{"formula": "Lu₂FeB₆", "sg": "Pbam", "xc": "r2SCAN", "unit-cell volume [Å³]": 347.8, "number of formula units Z": 4}
{"formula": "RbCuC₂", "sg": "P4₂/mmc", "xc": "HSE06", "unit cell volume (8 atoms) [Å³]": 207.4}
{"formula": "rock-salt KBr", "sg": "Fm-3m", "xc": "LDA", "unit-cell volume [Å³]": 260.1, "number of formula units Z": 4, "volume per atom [Å³]": 32.51}
{"formula": "TaMoCo4", "sg": "F-43m", "xc": "r2SCAN", "volume of the conventional unit cell [Å³]": 303.1, "number of formula units Z": 4}
{"formula": "Si₅GeP₈", "sg": "R-3m", "xc": "WC", "cell volume (hexagonal axes) [Å³]": 735.5, "number of formula units Z": 3, "volume per atom [Å³]": 17.51}
{"formula": "Mg₆S₅Se", "sg": "R3m", "xc": "PET-OMAD-S (machine-learned potential)", "unit cell volume (hexagonal axes) [Å³]": 831.9, "number of formula units Z": 3}
{"formula": "Cs₂SrCdBi₂", "sg": "P-4m2", "xc": "HSE06", "cell volume (Z = 1) [Å³]": 264.5, "volume per atom [Å³]": 44.09}
{"formula": "Mg₄Sc₃TiRh₄Pt₄", "sg": "P-42m", "xc": "PET-OMAD-S (machine-learned potential)", "unit-cell volume (Z = 1) [Å³]": 248.3}
{"formula": "Rh₂ZrS₅", "sg": "C2/m", "xc": "r2SCAN+rVV10", "volume of the unit cell (Z = 8) [Å³]": 1197}
{"formula": "MoTi₃C₄", "sg": "I4/mmm", "xc": "r2SCAN+SOC", "unit cell volume [Å³]": 161.7, "number of formula units Z": 2, "volume per atom [Å³]": 10.11}
{"formula": "Sb", "sg": "Pm-3m", "xc": "r2SCAN+rVV10", "volume of the unit cell [Å³]": 28.93, "number of atoms in the cell": 1}
{"formula": "ZrMnB4", "sg": "P6/mmm", "xc": "r2SCAN", "unit-cell volume (6 atoms) [Å³]": 54.24}